Cd₂SeTe (#160) by bond-order (force field) => unit cell volume (hexagonal axes) 367.9 Å³, number of formula units Z 3
mercury lead bromide HgPb₂Br₄ (#12) by r2SCAN+rVV10 => unit cell volume (14 atoms) 504.8 Å³